MgNi2O4 (space group Imma) by r2SCAN+U => largest atomic moment 1.66 μB, magnetisation 0.00 T, lead of parallel spins over the best other order -115 meV per magnetic atom
Gd2SnO5 (space group Cm) by r2SCAN+rVV10 (remark: the magnetic order is undecided) => largest atomic moment 6.86 μB, magnetisation 0.00 T, lead of parallel spins over the best other order -2 meV per magnetic atom